## MnPtCoAl (F-43m, #216)
r²SCAN+rVV10 results
volume of the unit cell (Z = 4): 209.7 Å³

## Fe2Ir (C2/m, #12)
DFT-r2SCAN results
cell volume: 154.4 Å³
number of atoms in the cell: 12